First-principles data

Crystal	Space group	Functional	Remark	Result
Na2Si3TeO10	P-1	DFT (r2SCAN)	-	magnetic moment 0.00 μB/formula unit
Ir2RuTi2SiO12	Cmmm	r2SCAN+U	-	magnetic moment per formula unit 0.00 μB
Ga2FeSe4	I-42m	hybrid DFT (HSE06)	-	total magnetic moment per formula unit 0.00 μB
LuRu2Si2	I4/mmm	DFT (r2SCAN)	-	magnetic moment 0.00 μB/formula unit
CuPSe3	P-31m	DFT (PBEsol)	-	net moment per formula unit 0.00 μB
AuNaTe	P21/m	DFT (r2SCAN)	-	magnetic moment 0.00 μB/formula unit
Zn3Mn2MgSe6	P-62m	DFT (PBEsol)	another spin order may be lower	total magnetic moment per formula unit 9.92 μB
thallium gallium ditelluride	C2/c	r2SCAN+rVV10	-	net moment 0.00 μB/formula unit